PBEsol+DMFT at 600 K with a fixed double counting, paramagnetic gives CaRh in No. 63 a paramagnet's gap by DMFT of 0.0 eV, a mass enhancement by DMFT of 1.20, an electronic heat capacity coefficient γ by DMFT, per formula unit of 4.2 mJ/(mol K²), a largest instantaneous local moment along one axis by DMFT of 1.14 μB and a paramagnet's largest lasting local moment along one axis by DMFT of 0.20 μB. PBEsol+DMFT at 600 K with U = 3.9 eV and a fixed double counting, paramagnetic predicts that RbV5Se8 in No. 12 (u: 3.9, double counting: fixed, bands: pbesol, kelvin: 600) has a paramagnet's gap by DMFT of 0.0 eV, a paramagnet's largest lasting local moment along one axis by DMFT of 1.77 μB and a largest instantaneous local moment along one axis by DMFT of 2.373 μB. PBEsol+DMFT at 600 K with a fixed double counting, paramagnetic gives Fe2B3 in No. 11 (double counting: fixed, bands: pbesol, kelvin: 600) a paramagnet's gap by DMFT of 0.0 eV, a mass enhancement by DMFT of 2.41, an electronic heat capacity coefficient γ by DMFT, per formula unit of 34.6 mJ/(mol K²), a paramagnet's largest lasting local moment along one axis by DMFT of 1.08 μB and a largest instantaneous local moment along one axis by DMFT of 1.95 μB. PBEsol+DMFT at 600 K with a fixed double counting, paramagnetic predicts that Ti3VMn2C in No. 227 (double counting: fixed, bands: pbesol, kelvin: 600) has a paramagnet's gap by DMFT of 0.0 eV, a mass enhancement by DMFT of 1.59, an electronic heat capacity coefficient γ by DMFT, per formula unit of 33.6 mJ/(mol K²), a paramagnet's largest lasting local moment along one axis by DMFT of 0.87 μB and a largest instantaneous local moment along one axis by DMFT of 2.29 μB. r²SCAN+DMFT at 600 K, paramagnetic predicts that V2Si2O7 in No. 2 (double counting: following, kelvin: 600) has a paramagnet's gap by DMFT of 2.23 eV, a paramagnet's largest lasting local moment along one axis by DMFT of 1.98 μB and a largest instantaneous local moment along one axis by DMFT of 2.14 μB. r²SCAN+DMFT at 600 K with a fixed double counting, paramagnetic gives TiW2Mn in F-43m (double counting: fixed, bands: r2scan, kelvin: 600) a paramagnet's gap by DMFT of 0.0 eV and a mass enhancement by DMFT of 1.20. PBEsol+DMFT at 600 K with a fixed double counting, paramagnetic gives BaCo2N2 in No. 140 (double counting: fixed, bands: pbesol, kelvin: 600) a paramagnet's gap by DMFT of 0.0 eV, a paramagnet's largest lasting local moment along one axis by DMFT of 0.12 μB and a largest instantaneous local moment along one axis by DMFT of 1.52 μB. PBEsol+DMFT at 600 K with a fixed double counting, paramagnetic gives NbFeC in No. 129 (double counting: fixed, bands: pbesol, kelvin: 600) a paramagnet's gap by DMFT of 0.0 eV, a paramagnet's largest lasting local moment along one axis by DMFT of 1.85 μB and a largest instantaneous local moment along one axis by DMFT of 2.39 μB. PBEsol+DMFT at 600 K with a fixed double counting, paramagnetic predicts that LiCo3C in No. 221 (double counting: fixed, bands: pbesol, kelvin: 600) has a paramagnet's gap by DMFT of 0.0 eV, a mass enhancement by DMFT of 2.65, an electronic heat capacity coefficient γ by DMFT, per formula unit of 72.9 mJ/(mol K²), a paramagnet's largest lasting local moment along one axis by DMFT of 0.66 μB and a largest instantaneous local moment along one axis by DMFT of 1.53 μB. PBEsol+DMFT at 600 K with a fixed double counting, paramagnetic predicts that LuZrMnB6 in No. 55 (double counting: fixed, kelvin: 600) has a paramagnet's gap by DMFT of 0.0 eV, a mass enhancement by DMFT of 1.20, an electronic heat capacity coefficient γ by DMFT, per formula unit of 3.9 mJ/(mol K²), a paramagnet's largest lasting local moment along one axis by DMFT of 0.20 μB and a largest instantaneous local moment along one axis by DMFT of 1.87 μB. PBEsol+DMFT at 600 K, paramagnetic predicts that Ti7V6N12 in No. 148 (double counting: following, bands: pbesol, kelvin: 600) has a paramagnet's gap by DMFT of 0.0 eV, a mass enhancement by DMFT of 1.50, an electronic heat capacity coefficient γ by DMFT, per formula unit of 27.5 mJ/(mol K²), a paramagnet's largest lasting local moment along one axis by DMFT of 0.37 μB and a largest instantaneous local moment along one axis by DMFT of 1.85 μB. r²SCAN+DMFT at 600 K, paramagnetic predicts that BaRu6O12 in No. 87 (double counting: following, bands: r2scan, kelvin: 600) has a paramagnet's gap by DMFT of 0.0 eV, a paramagnet's largest lasting local moment along one axis by DMFT of 0.42 μB and a largest instantaneous local moment along one axis by DMFT of 1.55 μB. r²SCAN+DMFT at 600 K with a fixed double counting, paramagnetic predicts that Li2CoN in No. 71 (double counting: fixed, bands: r2scan, kelvin: 600) has a paramagnet's gap by DMFT of 0.0 eV, a paramagnet's largest lasting local moment along one axis by DMFT of 0.85 μB and a largest instantaneous local moment along one axis by DMFT of 1.59 μB.